Computed values

| Compound | Symmetry | Theory | Result |
|---|---|---|---|
| MnP-type palladium monogermanide | #62 | PET-OMat-S (machine-learned potential) | volume of the conventional unit cell 133.0 Å³; number of formula units Z 4 |
| WOI₂ | #64 | r2SCAN+rVV10 | unit-cell volume (Z = 24) 2981 Å³ |
| RbLiMnTe₂ | #119 | r2SCAN+rVV10 | volume of the conventional unit cell 300.8 Å³; number of atoms in the cell 10; volume per atom 30.08 Å³ |
| DyMnO3 | Pnma | r2SCAN+U | unit cell volume 226.4 Å³; number of formula units Z 4; volume per atom 11.32 Å³ |
| NiSe (nickel monoselenide) | #12 | r2SCAN+rVV10 | conventional cell volume 142.5 Å³; number of formula units Z 4 |
| Ga₃Al₂PSb₄ | #44 | DFT (PBE) | volume of the conventional unit cell 564.9 Å³; number of formula units Z 2 |
| EuThSe2 | R-3m | r2SCAN meta-GGA | cell volume (hexagonal axes, 12 atoms) 323.2 Å³ |
| RbNa(NO₃)₂ | #187 | r2SCAN meta-GGA | unit cell volume 153.8 Å³; number of formula units Z 1 |